compound	space group	method	result
TaMo3S4Se4	P3m1	HSE06+D3(BJ)	volume of the conventional unit cell 217.1 Å³; number of formula units Z 1
CoPtGeSi	P21	PET-OMat-S (machine-learned potential)	volume of the conventional unit cell 112.0 Å³; number of formula units Z 2
K2CaHgBiAs	Pmc21	r2SCAN+rVV10	volume of the conventional unit cell 356.3 Å³; number of formula units Z 2
Cd2HfSiO6	P21/c	r2SCAN	volume of the conventional unit cell 214.4 Å³; number of formula units Z 2
copper gallium iodide (CuGaI4)	C2/m	PBE+D3(BJ)	volume of the conventional unit cell 366.5 Å³; number of formula units Z 2
Sr2GeO4	P21/m	HSE06	volume of the conventional unit cell 223.0 Å³; number of formula units Z 2; volume per atom 15.93 Å³
Ag	Fm-3m	MS2	volume of the conventional unit cell (4 atoms) 67.23 Å³
MgB2O4	I41/acd	r2SCAN	volume of the conventional unit cell 844.5 Å³; number of formula units Z 8; volume per atom 15.08 Å³
AuAl3	I4/mmm	MACE-MPA-0 (machine-learned potential)	volume of the conventional unit cell 133.2 Å³; number of formula units Z 2
filled skutterudite LaFe4P12	-	PBE	volume of the conventional unit cell 478.7 Å³; number of formula units Z 2
Heusler NbRu2Al	-	optB88-vdW	volume of the conventional unit cell (16 atoms) 236.4 Å³; volume per atom 14.78 Å³
AcHgO6I	P312	r2SCAN	volume of the conventional unit cell (Z = 1) 141.3 Å³
Co6TiSi4	P-6m2	PET-OMat-S (machine-learned potential)	volume of the conventional unit cell 128.4 Å³; number of formula units Z 1; volume per atom 11.67 Å³
ilmenite-type MnGeO3	R-3	r2SCAN+rVV10	volume of the conventional unit cell (hexagonal axes) 310.8 Å³; number of formula units Z 6
Sn2Cl3F5	C2/c	r2SCAN	volume of the conventional unit cell 1988 Å³; number of atoms in the cell 80
hafnium zirconium titanium oxide (Hf2ZrTiO8)	Amm2	LDA	volume of the conventional unit cell 248.1 Å³; number of formula units Z 2; volume per atom 10.34 Å³
Ni4Cu	I4/m	PET-OMat-S (machine-learned potential)	volume of the conventional unit cell (Z = 2) 109.3 Å³
rubidium potassium nickel oxide (RbK2Ni2O4)	Cmcm	PBE+U	volume of the conventional unit cell (Z = 4) 611.6 Å³
magnesium vanadium oxide (MgVO3)	Cmcm	HSE06	volume of the conventional unit cell (Z = 4) 276.9 Å³
beta-SbO2	-	r2SCAN	volume of the conventional unit cell (24 atoms) 309.1 Å³
LuIr3B	Pm-3m	r2SCAN	volume of the conventional unit cell (Z = 1) 72.35 Å³
AuInGe2O6	R3	SevenNet-0 (machine-learned potential)	volume of the conventional unit cell (hexagonal axes) 340.7 Å³; number of atoms in the cell 30
Y-Ni-Cu compound YNiCu	Pmma	r2SCAN	volume of the conventional unit cell (Z = 2) 106.0 Å³
BaCaZrTiO6	F-43m	PBE+U	volume of the conventional unit cell 544.7 Å³; number of atoms in the cell 40
potassium beryllium phosphide (KBe4P3)	P4/mmm	r2SCAN	volume of the conventional unit cell (8 atoms) 125.8 Å³
Cd3Sb2S4Te2	R-3m	r2SCAN+rVV10	volume of the conventional unit cell (hexagonal axes) 804.5 Å³; number of atoms in the cell 33
LiRhIn2	Fm-3m	r2SCAN	volume of the conventional unit cell (16 atoms) 269.9 Å³
lanthanum molybdenum nitride (LaMoN3)	Ama2	r2SCAN	volume of the conventional unit cell 325.5 Å³; number of atoms in the cell 20
LaTh2PS4	Pmc21	r2SCAN	volume of the conventional unit cell 392.8 Å³; number of atoms in the cell 16
Ga-Pb compound GaPb	R-3m	PET-OMAD-S (machine-learned potential)	volume of the conventional unit cell (hexagonal axes, 6 atoms) 150.3 Å³
GeSb4Se7	P-3m1	r2SCAN+rVV10	volume of the conventional unit cell (Z = 1) 315.6 Å³
CsSbAs2O6	P-3m1	r2SCAN+rVV10	volume of the conventional unit cell 200.9 Å³; number of formula units Z 1